When Ga3Al3B2As8 (R3m) is calculated with PET-MAD-S 1.6 (machine-learned potential), the unit cell volume (hexagonal axes) is 985.0 Å³ and the number of formula units Z is 3.